DFT results

crystal & case & functional & remark & vertical charge transition level above the VBM, charge -1 to 0 [eV] & energy separation from the vertical -1 → 0 level up to the conduction band edge [eV] \\
\hline
a-La$_{40}$O$_{60}$ & Ru$_{La}$, site average & HSE & this method missed its lab check; a learned potential made the glass & 1.90 & 2.89 \\